Formula, Symmetry, Method, Result
hexagonal NbHf₂B₆, #191, HSE06 hybrid DFT, unit cell volume 85.78 Å³; number of atoms in the cell 9
tetragonal Nb₂TaTiN₄, #123, optB86b-vdW, unit cell volume 84.39 Å³; number of atoms in the cell 8
cubic InRhPtSc, #216, SCAN, cell volume V (Z = 4) 265.8 Å³; volume per atom 16.61 Å³
monoclinic Ni₂SrNa₂O₆, #15, r²SCAN+U, unit cell volume (Z = 4) 515.7 Å³
trigonal ReRb₂F₆, #164, r2SCAN meta-GGA, cell volume 148.4 Å³; number of atoms in the cell 9; volume per atom 16.49 Å³
cubic VF₃, #221, r²SCAN+rVV10, unit-cell volume (Z = 1) 56.50 Å³
hexagonal WSiC₂, #186, PET-OMAD-S (machine-learned potential), unit cell volume (Z = 2) 92.07 Å³
orthorhombic WIF₂, #63, r²SCAN+U+rVV10, unit cell volume (16 atoms) 401.9 Å³
In4GaAlP6, P3m1, GFN1-xTB (tight binding), unit cell volume 296.9 Å³; number of formula units Z 1; volume per atom 24.74 Å³
tetragonal Al₂GaScN₄, #111, DFT (PBEsol), volume of the unit cell 92.74 Å³; number of formula units Z 1
Nb6AlAs, Pm-3, DFT (PBEsol), unit cell volume 133.4 Å³; number of formula units Z 1
tetragonal TiZrHf₆N₂, #123, r2SCAN meta-GGA, unit cell volume 179.0 Å³; number of formula units Z 1
monoclinic InCsTe₂, #15, r²SCAN+rVV10, unit-cell volume 2746 Å³; number of atoms in the cell 64
orthorhombic ZnCu₂GeS₄, #42, DFT (PBEsol), volume of the unit cell 582.3 Å³; number of atoms in the cell 32
Al2AsP, P3m1, DFT (PBE), cell volume 88.62 Å³; number of atoms in the cell 4
orthorhombic CuSc₂Se, #63, r2SCAN meta-GGA, unit cell volume 305.6 Å³; number of atoms in the cell 16
orthorhombic Ti₅Co₆Nb, #65, r2SCAN meta-GGA, cell volume 325.1 Å³; number of formula units Z 2
orthorhombic Zn₃V₃Li₄O₁₂, #22, PBE+U, cell volume V (88 atoms) 919.6 Å³; volume per atom 10.45 Å³
Sc4PdHg, P4/mmm, DFT (PBEsol), conventional cell volume (6 atoms) 125.2 Å³; volume per atom 20.86 Å³
HfNiB2, Pnma, r2SCAN meta-GGA, unit cell volume (16 atoms) 163.0 Å³; volume per atom 10.19 Å³
orthorhombic Nb₃HfC₄, #65, DFT (PBEsol), conventional cell volume 180.5 Å³; number of atoms in the cell 16
monoclinic V₂SiO₄, #12, r²SCAN+U, unit cell volume (14 atoms) 137.8 Å³
hexagonal GaIn₂ScO₆, #187, rVV10, volume of the conventional unit cell 127.7 Å³; number of formula units Z 1; volume per atom 12.77 Å³
tetragonal Ga₂SbP, #115, HSE06 hybrid DFT, unit cell volume 97.64 Å³; number of formula units Z 1